Computed values

C14 LaOs₂ by r2SCAN+D3 → total spin moment 0.00 μB/formula unit
Ni₈AuCoSn₂ [P3m1, trigonal] by LDA (remark: another spin order may be lower) → magnetic moment 2.09 μB/formula unit
Cs₂LaUSe₄ [P2/m, monoclinic] by r2SCAN+rVV10 → total magnetic moment 3.00 μB per formula unit
UPS [P4/nmm, tetragonal] by r2SCAN (remark: the magnetic order is undecided) → total spin moment per formula unit 2.5 μB
Ba₂ScWO₆ [R-3m, rhombohedral] by r2SCAN+U → magnetic moment 0.00 μB per formula unit
ScV3O6 [R3] by r2SCAN+rVV10 → magnetic moment 0.00 μB/formula unit
Li2MgSiS4 [Pmn21] by r2SCAN → net moment m per formula unit 0.00 Bohr magnetons
VMoF₆ [R-3, rhombohedral] by r2SCAN → net magnetic moment 5.00 μB per formula unit
Li₃Y₅Te₈ [R-3m, rhombohedral] by r2SCAN+rVV10 → total magnetic moment per formula unit 0.00 μB
CoPt₃Fe₁₂ [P4/mmm, tetragonal] by r2SCAN (remark: another spin order may be lower) → net moment m per formula unit 37.03 Bohr magnetons
Na₃BaLaO₄ [P2₁/m, monoclinic] by r2SCAN → net magnetic moment 0.00 μB/formula unit
GaTaO4 [Pnc2] by r2SCAN → magnetic moment 0.00 μB per formula unit